First-principles data

1. Ti₃ZrNiMgO₁₀ (P-1): HSE06 cell volume per atom 11 A^3/atom
2. Ca₂SeI₂ (R-3m): rev-vdW-DF2 cell volume per atom 34 A^3/atom